GdPSe2S2 in #2
functional: r2SCAN+rVV10
largest spin moment within a sphere: 6.99 μB

K2SeCl4 in #139
functional: r2SCAN+rVV10
field gradient Vzz (K): -0.119 ×10²¹ V/m²
field gradient's asymmetry (K): 0.00
quadrupole coupling size (K): 0.174 MHz
highest NQR line (K): 0.087 MHz
field gradient Vzz (Se): -109 ×10²¹ V/m²
field gradient's asymmetry (Se): 0.00

beta-HfNI
functional: HSE06 + SOC
undoped Seebeck coefficient (900 K): 146 μV/K

Li6CoFe(CO3)2(PO4)2 in #6
functional: DFT-HSE06
sizes of the largest moments within atomic spheres (Fe): 3.42 μB
sizes of the largest moments within atomic spheres (Co): 2.60 μB

HfZrCTe in #186
functional: LDA+SOC
density of states within about 0.2 eV of the Fermi level: 0.241 states/eV per atom

Y3RhGa3Sn2 in P-62m
functional: DFT-r2SCAN
colour CIELAB (L*): 78
colour CIELAB (a*): -3
colour CIELAB (b*): 3
colour CIELAB (C*): 4

Ca2Pd2In in C2/c
functional: DFT-r2SCAN
bulk modulus: 64 GPa

C3H4BrCdN3S in #14
functional: r2SCAN+rVV10
elastic constant (C46): 1.7 GPa

Na2Mg(SO4)2·16H2O in #2
functional: r2SCAN + SOC
valence spin splitting: 0.00 meV
valence spin splitting coefficient α: 0.00 eV Å
conduction spin splitting: 0.00 meV
conduction spin splitting coefficient α: 0.00 eV Å

M2-phase VO2, neutral missing oxygen atom (Va(O)), site 4i at 0.1 0 0.8, O-rich
functional: r2SCAN+U
change of net moment: 2 μB

HfNi5P2 in #71
functional: DFT-r2SCAN
volume: 12 Å³/atom

cubic PbVO3 in Pm-3m
functional: r2SCAN+U
permittivity at 633 nm (ε1): 7.4
permittivity at 633 nm (ε2): 1.6